Simulation summary

hexagonal SrAl₁₂O₁₉ (P6₃mc); DFT (r2SCAN); powder d: 0.08 pm/V; largest d with pump and harmonic polarised alike: 0.14 pm/V; Miller ratio: 0.009 pm/V
tetragonal Rb₂NaAsCl₆ (I4/m); r2SCAN+rVV10; electrons per atom (filled shells, Rb 4p): 6.0; band centre from the valence band top (filled shells, Rb 4p): -9.21 eV; electrons per atom (filled shells, As 4s): 2.0; band centre from the valence band top (filled shells, As 4s): -8.93 eV; electrons per atom (filled shells, As 4p): 2.2; electrons per atom (filled shells, Cl 3p): 5.6
CaTeO3 (P21); DFT (r2SCAN); energy above hull: 16 meV/atom; cohesive energy: 4.69 eV/atom; density: 4.17 g/cm³; formation energy with spin-orbit coupling: -2.108 eV/atom; vs measured: CaTeO3 (phase not stated): formation enthalpy -1123 kJ/mol, or -2.328 eV/atom
tetragonal Ba₂Pd₃AuGe₄ (P4̄m2); DFT (r2SCAN); absorption of a small sphere in water (400 to 700 nm): 32 μm²/μm³; absorption of a small sphere in water (700 to 1350 nm): 5.3 μm²/μm³
Cs2CoBr4Cl2 (Immm); r2SCAN+U+rVV10; plasma frequency: 1.67 eV; rms Fermi velocity: 3.30 ×10⁵ m/s; resistivity times mean free path: 63.8 ×10⁻¹⁶ Ω m²; lowest plasma frequency: 0.44 eV; highest plasma frequency: 2.05 eV; resistivity times mean free path along best axis: 43.0 ×10⁻¹⁶ Ω m²
monoclinic CoGeAs (P2₁/c); DFT (r2SCAN); density: 7.58 g/cm³; energy above competing phases: 60 meV/atom; cohesive energy: 3.94 eV/atom; states at Fermi level: 0.31 per eV per atom
monoclinic Cu₂CdSnSeS₃ (Cm); r2SCAN+SOC (remark: The undoped crystal's own electrons and holes change the coefficient by 10 μV/K or more up to 10¹⁸ per cm³ at 300 K, up to 10¹⁹ at 600 K and up to 10²⁰ at 900 K, and the second set's often at heavier doping and lower temperature too. Those values, of which some even have their sign reversed, hang on the gap, and on giving electrons and holes the same relaxation time. r2SCAN usually makes a gap too narrow. HSE06 gives these bands a gap of 0.97 eV); undoped Seebeck coefficient (third, 300 K): -284 μV/K; undoped Seebeck coefficient (third, 600 K): -104 μV/K; undoped Seebeck coefficient (third, 900 K): -64 μV/K
KTmS2 (R-3m); r2SCAN+rVV10 (remark: 4f moments left out); net magnetic moment: 0.00 μB/atom
rhombohedral Rh₃Ir₃Pt (R3̄); DFT (r2SCAN); reflectance (450 nm): 77 %; reflectance (550 nm): 79 %; reflectance (633 nm): 80 %; reflectance (650 nm): 80 %
Ag2SnTeSe2 (Cmc21), electrons; HSE06+SOC; Seebeck coefficient at 900 K (doping 1e+18 per cm³): -316 μV/K; Seebeck coefficient at 900 K (doping 1e+19 per cm³): -174 μV/K; Seebeck coefficient at 900 K (doping 1e+20 per cm³): -79 μV/K
Mg2SnO4 (Pbam), at 300 K; DFT (r2SCAN); lattice thermal conductivity (a): 9.0 W/(m K); lattice thermal conductivity (b): 9.0 W/(m K); lattice thermal conductivity (c): 13 W/(m K)
FeSb2O6 (P42/mnm); DFT (r2SCAN); formation energy: -1.55 eV/atom
orthorhombic AgCoPdO₄ (Imma); r2SCAN+U; vibrational free energy (50 K): 71 meV/atom; vibrational free energy (100 K): 69 meV/atom; vibrational free energy (200 K): 61 meV/atom; vibrational free energy (298 K): 46 meV/atom; vibrational free energy (600 K): -35 meV/atom; vibrational free energy (1000 K): -198 meV/atom
amorphous Zn55Ga28Zr17 oxide; r2SCAN+rVV10 (remark: a learned potential made the glass); harmonic heat capacity (500 K): 0.566 J/(g K); harmonic heat capacity (600 K): 0.583 J/(g K)
tetragonal V₂Fe₃Zn (P4/mmm); r2SCAN+SOC; orbital moments (spins along c, V): -0.019 μB; orbital moments (spins along a, V): -0.022 μB
La2Mn2O3S2 (I4/mmm); hybrid DFT (HSE06); computed least direct gap: 3.20 eV